Computed values

Task: estimate the MACE-MPA-0 (machine-learned potential) result for Fe2Co4SiGe3 in Pmm2.
Answer: unit cell volume 126.3 Å³ and number of formula units Z 1

Task: estimate the PBEsol result for Ti2RuFe2IrGa2 in P-4m2.
Answer: conventional cell volume 103.6 Å³, number of formula units Z 1 and volume per atom 12.94 Å³

Q: What does r²SCAN+rVV10 give for La2Sb in I4/mmm?
A: The unit cell volume (Z = 4) is 389.9 Å³ and the volume per atom is 32.49 Å³.

Q: What does PET-OMat-S+D3(BJ) (machine-learned potential) give for ZrNCl in R-3m?
A: The volume of the unit cell (hexagonal axes, Z = 6) is 308.6 Å³.